PtIr₂Cu₃ (space group P6̄m2) by r2SCAN -> volume of the unit cell 80.03 Å³, number of formula units Z 1, volume per atom 13.34 Å³
NiIn₂ (space group Fm3̄m) by PBEsol -> volume of the conventional unit cell 230.3 Å³, number of atoms in the cell 12
Cd₅HgSe₂Te₄ (space group P3m1) by PET-MAD-S 1.6 (machine-learned potential) -> unit cell volume (Z = 1) 397.8 Å³
Sr₂CoTcO₆ (space group P1̄) by r2SCAN+U -> unit-cell volume 122.1 Å³, number of formula units Z 1
ScMnGe (space group P6̄2m) by r2SCAN -> volume of the unit cell (9 atoms) 155.5 Å³, volume per atom 17.28 Å³
AgScP2S6 (space group P-31c) by r2SCAN+rVV10 -> unit-cell volume (20 atoms) 424.8 Å³
Ga4TeS3 (space group P3m1) by PBE+D3(BJ) -> volume of the conventional unit cell 188.2 Å³, number of formula units Z 1
Ni₈N (space group Pmma) by r2SCAN -> cell volume V (Z = 2) 184.9 Å³
ScPtNiSn (space group F-43m) by PET-OMat-S (machine-learned potential) -> unit-cell volume (16 atoms) 268.7 Å³
SnC (space group P6₃/mmc) by LDA -> cell volume V 90.77 Å³, number of atoms in the cell 4
CaPbF₄ (space group R3̄m) by SevenNet-l3i5 (machine-learned potential) -> unit cell volume (hexagonal axes) 287.3 Å³, number of atoms in the cell 18
Sc₂SiSe (space group R3̄m) by r2SCAN+SOC -> conventional cell volume (hexagonal axes) 247.8 Å³, number of atoms in the cell 12
HgSn₉Se₁₈ (space group R3m) by r2SCAN+rVV10 -> unit cell volume (hexagonal axes) 2434 Å³, number of formula units Z 3
Sc2O2S (space group P63/mmc) by PET-OMAD-S (machine-learned potential) -> unit-cell volume 132.5 Å³, number of atoms in the cell 10
Mg₄TeSe₃ (space group Pm3̄m) by PBEsol -> unit-cell volume 173.7 Å³, number of atoms in the cell 8, volume per atom 21.72 Å³
RuCo₄Si₁₀ (space group R3̄m) by PBE -> unit cell volume (hexagonal axes, 45 atoms) 597.1 Å³
Sn (space group P6₃/mmc) by PET-OMat-S (machine-learned potential) -> volume of the unit cell 294.4 Å³, number of atoms in the cell 8
InAl₃P₂As₂ (space group R3m) by MACE-MPA-0 (machine-learned potential) -> unit cell volume (hexagonal axes) 559.4 Å³, number of atoms in the cell 24
Pb₁₀TeSSe₈ (space group P1̄) by r2SCAN -> conventional cell volume 594.2 Å³, number of formula units Z 1
MgZnO₂ (space group I4₁/amd) by PBEsol -> unit cell volume (16 atoms) 152.5 Å³, volume per atom 9.531 Å³
GaIn₂BP₄ (space group Pm) by PBEsol -> cell volume (8 atoms) 159.3 Å³
Hg₂Zn₅O₇ (space group I4̄m2) by HSE06 -> unit cell volume 373.1 Å³, number of formula units Z 2, volume per atom 13.33 Å³
ideal β-cristobalite GeO2 (space group Fd-3m) by r2SCAN+D3(BJ) -> unit cell volume 503.9 Å³, number of formula units Z 8
Au₃VTe₄ (space group P4̄3m) by r2SCAN+rVV10 -> unit cell volume 235.6 Å³, number of atoms in the cell 8